Simulation summary

Calculations on CaAgUSe4 (Imma) with r2SCAN+rVV10 yield an energy above hull of 72 meV/atom, a cohesive energy of 4.46 eV/atom, a density of 5.88 g/cm³ and a formation energy with spin-orbit coupling of -1.306 eV/atom.
With r2SCAN, we obtain for KHgPdF6 (C2) an energy above hull of 68 meV/atom, a cohesive energy of 3.06 eV/atom, a density of 4.78 g/cm³ and a formation energy with spin-orbit coupling of -1.868 eV/atom.
Calculations on AgMoO3F (P21/m) with r2SCAN yield an energy above hull of 0.0 meV/atom, a cohesive energy of 4.80 eV/atom and a density of 5.32 g/cm³.
Calculations on CsTl2VSe4 (I-42m) with r2SCAN+rVV10 yield an energy above hull of 15 meV/atom, a cohesive energy of 3.50 eV/atom, a density of 5.94 g/cm³ and a formation energy with spin-orbit coupling of -0.817 eV/atom.
With r2SCAN+rVV10, we obtain for CsCeTiS4 (P21/m) an energy above hull of 26 meV/atom, a cohesive energy of 5.08 eV/atom and a density of 3.66 g/cm³.
With r2SCAN+rVV10, we obtain for Rb2OsO3 (P63/m) an energy above hull of 64 meV/atom, a cohesive energy of 4.56 eV/atom, a density of 4.82 g/cm³ and a formation energy with spin-orbit coupling of -1.414 eV/atom.
With r2SCAN, we obtain for BiBO3 (R-3c) an energy above hull of 17 meV/atom, a cohesive energy of 5.37 eV/atom, a density of 6.82 g/cm³ and a formation energy with spin-orbit coupling of -1.859 eV/atom.
Calculations on Tl4V2O7 (P-3m1) with r2SCAN yield an energy above hull of 0.0 meV/atom, a cohesive energy of 4.76 eV/atom, a density of 7.21 g/cm³ and a formation energy with spin-orbit coupling of -1.818 eV/atom. In experiments on Tl4V2O7 (phase not stated), the density is 8.21 g/cm³ (292 K).
With r2SCAN, we obtain for CaCuPtO4 (C2/c) an energy above hull of 51 meV/atom, a cohesive energy of 4.74 eV/atom, a density of 7.28 g/cm³ and a formation energy with spin-orbit coupling of -1.462 eV/atom.
With r2SCAN+U, we obtain for CaCo2O4 (Cmcm) an energy above hull of 106 meV/atom and a density of 5.06 g/cm³.
Calculations on Cs3CoCl7 (P21/c) with r2SCAN+U+rVV10 yield an energy above hull of 85 meV/atom and a density of 3.54 g/cm³.
Calculations on SbH3F8 (P21) with r2SCAN+rVV10 yield an energy above hull of 20 meV/atom, a cohesive energy of 3.45 eV/atom, a density of 3.47 g/cm³ and a formation energy with spin-orbit coupling of -2.043 eV/atom.
Calculations on AgBr4Cl (P-1) with r2SCAN+rVV10 yield an energy above hull of 70 meV/atom, a cohesive energy of 1.90 eV/atom and a density of 4.39 g/cm³.
Calculations on Cs2Zn3PuF12 (C2/m) with r2SCAN+U yield an energy above hull of 36 meV/atom and a density of 5.02 g/cm³.
With r2SCAN, we obtain for Li6BeO4 (P63mc) an energy above hull of 15 meV/atom, a cohesive energy of 4.39 eV/atom and a density of 2.28 g/cm³.
With r2SCAN+rVV10, we obtain for Rb2Pm2NpS6 (C2/m) (remark: 4f levels left out) an energy above hull of 15 meV/atom, a density of 4.40 g/cm³ and a net moment without 4f moments of 0.00 μB per formula unit.
With r2SCAN+rVV10, we obtain for Pb5Bi2Te8 (P-3m1) an energy above hull of 4 meV/atom, a cohesive energy of 3.12 eV/atom, a density of 7.96 g/cm³ and a formation energy with spin-orbit coupling of -0.328 eV/atom.
With r2SCAN, we obtain for Ag2Cr2SbS6 (C2/m) an energy above hull of 49 meV/atom, a cohesive energy of 3.58 eV/atom, a density of 4.21 g/cm³ and a formation energy with spin-orbit coupling of -0.573 eV/atom.
With r2SCAN+rVV10, we obtain for Ba6Sb2N (Cmce) an energy above hull of 33 meV/atom, a cohesive energy of 3.61 eV/atom, a density of 4.91 g/cm³ and a formation energy with spin-orbit coupling of -0.971 eV/atom.
With r2SCAN+rVV10, we obtain for C16H11FO4 (P-1) an energy above hull of 268 meV/atom, a cohesive energy of 5.31 eV/atom and a density of 1.57 g/cm³.
With r2SCAN, we obtain for barite-type CaSO4 (Pnma) an energy above hull of 44 meV/atom, a cohesive energy of 5.08 eV/atom and a density of 3.20 g/cm³. In experiments on CaSO4 (Cmcm), the cohesive energy is 2887.8 kJ/mol (298 K, standard enthalpy of atomisation). In experiments on CaSO4 (anhydrite, Cmcm), the density is 2.98 g/cm³ (specific gravity).
Calculations on Tl4Y3ScS8 (R-3m) with r2SCAN+rVV10 yield an energy above hull of 9 meV/atom, a cohesive energy of 4.90 eV/atom, a density of 5.74 g/cm³ and a formation energy with spin-orbit coupling of -1.656 eV/atom.
With r2SCAN+rVV10, we obtain for Tl2SI6 (Fm-3m) an energy above hull of 132 meV/atom, a cohesive energy of 2.04 eV/atom, a density of 6.07 g/cm³ and a formation energy with spin-orbit coupling of -0.170 eV/atom.
Calculations on MgCrP2O7 (P-1) with r2SCAN+U yield an energy above hull of 11 meV/atom and a density of 3.42 g/cm³.